Computed values

CdZn$_3$Se$_4$ (space group P$\bar{4}$3m, #215) | r²SCAN shifted to the HSE06 gap | α at 589 nm (direct transitions only) 0.52 per μm | ideal solar conversion efficiency of a 0.5 micron thick PV cell without phonon-assisted absorption 19.5 %
tolovkite (IrSbS) (space group P2$_1$3, #198) | r²SCAN shifted to the HSE06 gap | α at 589 nm (direct transitions only) 0.00 per μm | ideal solar conversion efficiency of a 0.5 micron thick PV cell without phonon-assisted absorption 14.7 %
Cl6Cs2KZr (space group Fm-3m, #225) | r²SCAN+rVV10 shifted to the HSE06 gap | α at 589 nm (direct transitions only) 0.00 per μm | ideal solar conversion efficiency of a 0.5 micron thick PV cell without phonon-assisted absorption 6.3 %
Cs$_4$CaSn$_3$Cl$_{12}$ (space group Im$\bar{3}$m, #229) | r²SCAN+rVV10 shifted to the HSE06 gap | α at 589 nm (direct transitions only) 0.00 per μm | ideal solar conversion efficiency of a 0.5 micron thick PV cell without phonon-assisted absorption 14.3 %
Cs$_2$KUCl$_6$ (space group Fm$\bar{3}$m, #225) | r²SCAN+U shifted to the HSE06 gap | α at 589 nm (direct transitions only) 0.00 per μm | ideal solar conversion efficiency of a 0.5 micron thick PV cell without phonon-assisted absorption 4.0 %
KHgF3 (space group Pm-3m) | r²SCAN shifted to the HSE06 gap | α at 589 nm (direct transitions only) 0.00 per μm | ideal solar conversion efficiency of a 0.5 micron thick PV cell without phonon-assisted absorption 0.0 %
Tl$_2$NiInF$_6$ (space group Fm$\bar{3}$m, #225) | r²SCAN+U shifted to the HSE06 gap | α at 589 nm (direct transitions only) 0.00 per μm | ideal solar conversion efficiency of a 0.5 micron thick PV cell without phonon-assisted absorption 4.0 %
pyrochlore Hg$_2$Ni$_2$OF$_6$ | r²SCAN+U shifted to the HSE06 gap | α at 589 nm (direct transitions only) 0.00 per μm | ideal solar conversion efficiency of a 0.5 micron thick PV cell without phonon-assisted absorption 2.0 %